DFT results

[r2SCAN] BiCuS (P1): isochoric molar heat capacity at 50 K = 34.5 J/(mol K), isochoric molar heat capacity at 100 K = 52.8 J/(mol K), isochoric molar heat capacity at 200 K = 66.9 J/(mol K), isochoric molar heat capacity at 298 K = 70.8 J/(mol K), isochoric molar heat capacity at 600 K = 73.8 J/(mol K), isochoric molar heat capacity at 1000 K = 74.4 J/(mol K)
[PBEsol+DMFT] Co₃GaAl₂Zn (C2/m): linear specific heat coefficient γ = 18.641 mJ/(mol K²)
[a learned potential, harmonic, at constant volume, without any electrons' part, on a structure that the potential relaxed and DFT didn't] cadmium gallate spinel (CdGa2O4): lattice specific heat Cv at 298 K (harmonic phonons, ML potential) = 133.0 J/(mol K) [expt.: heat capacity 138.5 J/(mol K) (298 K)]
[r2SCAN] Y₆Mg₂₃Bi (Fm3̄m): energy above the convex hull = 0.0 meV atom⁻¹, cohesive energy per atom = 2.37 eV per atom, N(EF) = 0.62 per eV per atom, unenhanced Sommerfeld coefficient γ = 44.1 mJ/(mol K²), mass per unit volume = 2.91 g/cm^3, formation enthalpy with spin-orbit coupling = -0.153 eV per atom